Simulation summary

## CsPdCl₃ (space group Ibam, orthorhombic)
r2SCAN+rVV10 and r2SCAN results
effective LO phonon energy ħω_LO: 13 meV